[HSE06 hybrid DFT] C2CrNaO6 (space group R-3, rhombohedral): theoretical minimum direct energy gap = 4.88 eV
[HSE06 hybrid DFT] MgTe2Zn (space group Pna21, orthorhombic): theoretical minimum direct energy gap = 2.74 eV, density ρ = 4.56 g/cm^3, ΔE vs. competing phases = 13 meV atom⁻¹
[HSE06 hybrid DFT] NH4Cl·NH3 (space group Pca21, orthorhombic): theoretical minimum direct energy gap = 6.26 eV, bandgap calculated with spin–orbit coupling (SOC) = 6.23 eV
[HSE06 hybrid DFT] S4SeZn5 (space group I-4m2, tetragonal): theoretical minimum direct energy gap = 3.05 eV
[r2SCAN meta-GGA] Ba2CeO6Pb (space group P21/c, monoclinic): theoretical minimum direct energy gap = 2.51 eV, bandgap calculated with spin–orbit coupling (SOC) = 2.37 eV
[HSE06 hybrid DFT] Br8In3K3Sn (space group R-3m, rhombohedral): theoretical minimum direct energy gap = 3.37 eV, bandgap calculated with spin–orbit coupling (SOC) = 3.23 eV, theoretical min. direct gap (incl. SOC) = 3.32 eV
[HSEsol] BaC4O4 (space group I4/mcm, tetragonal): theoretical minimum direct energy gap = 4.25 eV, density ρ = 3.38 g/cm^3, ΔE vs. competing phases = 324 meV atom⁻¹
[HSE06 hybrid DFT] F6KNaRh (space group P312, trigonal): theoretical minimum direct energy gap = 2.42 eV
[HSE06 hybrid DFT] AlPo2Tl (space group I4/mcm, tetragonal): theoretical minimum direct energy gap = 0.58 eV, bandgap calculated with spin–orbit coupling (SOC) = 0.15 eV, theoretical min. direct gap (incl. SOC) = 0.33 eV
[HSE06 hybrid DFT] Rb2IrBr4F2 (space group I4/mmm): theoretical minimum direct energy gap = 1.77 eV
[r2SCAN+U+rVV10] spiroffite-type Co2O8Te3: theoretical minimum direct energy gap = 3.05 eV
[HSE06 hybrid DFT] Bi5LaO9 (space group Cm, monoclinic): theoretical minimum direct energy gap = 2.14 eV, bandgap calculated with spin–orbit coupling (SOC) = 2.07 eV, theoretical min. direct gap (incl. SOC) = 2.07 eV